Simulation summary

BaZn2(AsO4)2 [P21/c, No. 14], K(Ba); r2SCAN with HSE06 band edges; unpaired electrons (charge +1): 0.00; unpaired electrons (charge 0): 1; unpaired electrons (charge -1): 0.00
Mg2InPN4 [Pmn21, No. 31], V(N), at (0.21, 0.82, 0.1) on the 4b Wyckoff position; r2SCAN with HSE06 band edges; unpaired electrons (charge +3): 0.00; unpaired electrons (charge +2): 1; unpaired electrons (charge +1): 0.00; unpaired electrons (charge 0): 1; unpaired electrons (charge -1): 0.00
Ca6Sb2AsP [P21/c], C on As's site; r2SCAN+rVV10 with HSE06 band edges; unpaired electrons (charge +1): 2; unpaired electrons (charge 0): 1; unpaired electrons (charge -1): 0.00
SrVO2(SeO3)F [Pbca], interstitial F; r2SCAN with HSE06 band edges; unpaired electrons (charge +1): 0.00; unpaired electrons (charge 0): 1; unpaired electrons (charge -1): 0.00